Eu3Au2 (R-3) was studied in r2SCAN, where its net spin moment equals 4.5 Bohr magnetons per atom.
Within r²SCAN+rVV10, C17H18N2OS (P-1) is found to have a me* (DOS) of 5.5 m_0, an effective conduction band density of states (300 K) of 3.2e+20 per cm³, an energy separation to the next conduction band of 0.04 eV, a valence-band hole effective mass of 36 m_0, a mdh* of 12 m_0 and an effective density of states in the valence band at 300 K of 1.1e+21 per cm³.
Within PBEsol, In3BN2P2 (P-4m2) is found to have an average volume per atom of 17 Å³ per atom.
Within r²SCAN+rVV10, SrMnGaP (P4/nmm) is found to have a hyperbolic spectral bandwidth Δ(ħω) of 0.51 eV and a ⟨ε2^inter⟩ (800–2500 nm) of 13.